Simulation summary

1. ZnSe (P6_3/mmc, #194): PET-OMAD-S (machine-learned potential) total energy per atom referenced to the wurtzite (B4) structure 269.6 meV/atom